Calculated properties

Ba$_{14}$Au$_6$N$_3$ (barium gold nitride) (P3m1, #156) | DFT-r2SCAN | bare plasma frequency ω$_{pl}$: 1.16 eV | root-mean-square Fermi velocity: 1.84 ×10⁵ m/s | interconnect figure of merit ρλ: 72.6 ×10⁻¹⁶ Ω m² | lowest free-carrier plasma energy: 1.08 eV | largest principal value of ω$_p$: 1.31 eV | figure of merit ρλ along the optimal transport axis: 59.3 ×10⁻¹⁶ Ω m²
Ti$_4$Nb$_2$Ga$_3$C$_3$ (titanium niobium gallium carbide) (C2/c, #15) | DFT-r2SCAN | bare plasma frequency ω$_{pl}$: 2.70 eV | root-mean-square Fermi velocity: 3.15 ×10⁵ m/s | interconnect figure of merit ρλ: 24.1 ×10⁻¹⁶ Ω m² | lowest free-carrier plasma energy: 2.49 eV | largest principal value of ω$_p$: 2.81 eV | figure of merit ρλ along the optimal transport axis: 22.8 ×10⁻¹⁶ Ω m²